F on the O site in α-GaO4P (P3121, trigonal) (on the 6c site with fractional coordinates (0.13, 0.73, 0.8)) was studied in r²SCAN with HSE06 band edges, where its transition level above valence band (+1/-1) equals 4.52 eV and its transition level below conduction band (+1/-1) equals 2.17 eV.
Within r2SCAN, Ti4Ru3Pt (Pmmm) is found to have a formation energy of -0.8 eV/atom.
Within r²SCAN+rVV10, GaTe8Ti4 (F-43m, cubic) is found to have an electrons per atom (filled shells, Ga 4s) of 1.2, a band centre from the Fermi level (filled shells, Ga 4s) of -7.27 eV, an electrons per atom (filled shells, Ga 4p) of 1.9, an electrons per atom (filled shells, Ti 3d) of 2.8, a band centre from the Fermi level (filled shells, Ti 3d) of -1.84 eV and an electrons per atom (filled shells, Te 5s) of 1.8.
F2Mg3O12Ta4 (R-3m, rhombohedral) was studied in r2SCAN, where its volume equals 13 Å³/atom.